{"compound": "Ti3C2 MXene", "space_group": "P63/mmc", "method": "r2SCAN+DMFT at 600 K with a fixed double counting", "magnetic ions' share of the states at the poorer edge of the gap by DMFT, taken as 0 if there is no gap or a wide band sets it [%]": 0.00, "electronic heat capacity coefficient by DMFT [mJ/(mol K²)]": 3.45}
{"compound": "Co3GaGe3", "space_group": "P-1", "system": "double counting: fixed, bands: r2scan, kelvin: 600", "method": "r2SCAN+DMFT at 600 K with a fixed double counting", "magnetic ions' share of the states at the poorer edge of the gap by DMFT, taken as 0 if there is no gap or a wide band sets it [%]": 0.00, "electronic heat capacity coefficient by DMFT [mJ/(mol K²)]": 2.8}
{"compound": "Ti3GaC", "space_group": "Cmcm", "method": "PBEsol+DMFT at 600 K with a fixed double counting", "magnetic ions' share of the states at the poorer edge of the gap by DMFT, taken as 0 if there is no gap or a wide band sets it [%]": 0.00, "electronic heat capacity coefficient by DMFT [mJ/(mol K²)]": 9.80}
{"compound": "ScMn6Si6", "space_group": "P6/mmm", "method": "r2SCAN+DMFT at 600 K with a fixed double counting", "magnetic ions' share of the states at the poorer edge of the gap by DMFT, taken as 0 if there is no gap or a wide band sets it [%]": 0.00, "electronic heat capacity coefficient by DMFT [mJ/(mol K²)]": 95}
{"compound": "La2NiGa", "space_group": "P21/m", "method": "r2SCAN+DMFT at 600 K with a fixed double counting", "magnetic ions' share of the states at the poorer edge of the gap by DMFT, taken as 0 if there is no gap or a wide band sets it [%]": 0.00, "electronic heat capacity coefficient by DMFT [mJ/(mol K²)]": 7.16}
{"compound": "Ni2Ga2Si", "space_group": "P-3m1", "method": "r2SCAN+DMFT at 600 K with a fixed double counting", "magnetic ions' share of the states at the poorer edge of the gap by DMFT, taken as 0 if there is no gap or a wide band sets it [%]": 0.00, "electronic heat capacity coefficient by DMFT [mJ/(mol K²)]": 2.80}
{"compound": "V3Ni2Si", "space_group": "Fd-3m", "system": "double counting: fixed, bands: pbesol, kelvin: 600", "method": "PBEsol+DMFT at 600 K with a fixed double counting", "magnetic ions' share of the states at the poorer edge of the gap by DMFT, taken as 0 if there is no gap or a wide band sets it [%]": 0.00, "electronic heat capacity coefficient by DMFT [mJ/(mol K²)]": 45.0}
{"compound": "Ti4Mn3Al", "space_group": "P4/mmm", "system": "double counting: fixed, bands: pbesol, kelvin: 600", "method": "PBEsol+DMFT at 600 K with a fixed double counting", "magnetic ions' share of the states at the poorer edge of the gap by DMFT, taken as 0 if there is no gap or a wide band sets it [%]": 0.00, "electronic heat capacity coefficient by DMFT [mJ/(mol K²)]": 26.4}
{"compound": "MgCoGa", "space_group": "Imma", "system": "double counting: fixed, bands: pbesol, kelvin: 600", "method": "PBEsol+DMFT at 600 K with a fixed double counting", "magnetic ions' share of the states at the poorer edge of the gap by DMFT, taken as 0 if there is no gap or a wide band sets it [%]": 0.00, "electronic heat capacity coefficient by DMFT [mJ/(mol K²)]": 15.48}
{"compound": "V8Mn5Al3", "space_group": "R3m", "system": "double counting: fixed, bands: r2scan, kelvin: 600", "method": "r2SCAN+DMFT at 600 K with a fixed double counting", "magnetic ions' share of the states at the poorer edge of the gap by DMFT, taken as 0 if there is no gap or a wide band sets it [%]": 0.00, "electronic heat capacity coefficient by DMFT [mJ/(mol K²)]": 80}
{"compound": "Ti3TaC2", "space_group": "R-3m", "method": "PBEsol+DMFT at 600 K with a fixed double counting", "magnetic ions' share of the states at the poorer edge of the gap by DMFT, taken as 0 if there is no gap or a wide band sets it [%]": 0.00, "electronic heat capacity coefficient by DMFT [mJ/(mol K²)]": 11.34}
{"compound": "Ti3GeN", "space_group": "Cmcm", "method": "PBEsol+DMFT at 600 K with a fixed double counting", "magnetic ions' share of the states at the poorer edge of the gap by DMFT, taken as 0 if there is no gap or a wide band sets it [%]": 0.00, "electronic heat capacity coefficient by DMFT [mJ/(mol K²)]": 7.15}
{"compound": "VCr2C", "space_group": "Cmcm", "method": "r2SCAN+DMFT at 600 K with a fixed double counting", "magnetic ions' share of the states at the poorer edge of the gap by DMFT, taken as 0 if there is no gap or a wide band sets it [%]": 0.00, "electronic heat capacity coefficient by DMFT [mJ/(mol K²)]": 8.4}
{"compound": "HfTi2C", "space_group": "Cmmm", "method": "PBEsol+DMFT at 600 K with a fixed double counting", "magnetic ions' share of the states at the poorer edge of the gap by DMFT, taken as 0 if there is no gap or a wide band sets it [%]": 0.00, "electronic heat capacity coefficient by DMFT [mJ/(mol K²)]": 8.52}
{"compound": "Hf2Co2Ni5", "space_group": "C2/m", "method": "r2SCAN+DMFT at 600 K with a fixed double counting", "magnetic ions' share of the states at the poorer edge of the gap by DMFT, taken as 0 if there is no gap or a wide band sets it [%]": 0.00, "electronic heat capacity coefficient by DMFT [mJ/(mol K²)]": 31.05}
{"compound": "TiNbMn2Ge2", "space_group": "P-62m", "system": "double counting: fixed, bands: r2scan, kelvin: 600", "method": "r2SCAN+DMFT at 600 K with a fixed double counting", "magnetic ions' share of the states at the poorer edge of the gap by DMFT, taken as 0 if there is no gap or a wide band sets it [%]": 0.00, "electronic heat capacity coefficient by DMFT [mJ/(mol K²)]": 22.8}